Calculated properties

Ni$_4$MgCa (F$\bar{4}$3m, no. 216) | DFT-PBEsol | unit cell volume (Z = 4) 329.3 Å³ | volume per atom 13.72 Å³
PbTlCsF$_4$ (I4mm, no. 107) | DFT (r2SCAN) | unit cell volume 330.1 Å³ | number of atoms in the cell 14